{"formula": "Ti₄AlC₃", "sg": "P6₃/mmc, No. 194", "case": "interstitial sulfur atom", "xc": "r2SCAN meta-GGA", "E_b of one added S atom [eV]": 0.20, "relaxation volume of one S interstitial [Å3]": 11.8, "net spin moment change of the simulation cell after inserting one sulfur atom [μ_B]": 0.00}
{"formula": "Sr₂Pd₆Ge", "sg": "C2/m, No. 12", "case": "interstitial sulfur atom", "xc": "r2SCAN meta-GGA", "E_b of one added S atom [eV]": 0.57, "relaxation volume of one S interstitial [Å3]": 27.6, "net spin moment change of the simulation cell after inserting one sulfur atom [μ_B]": 0.00}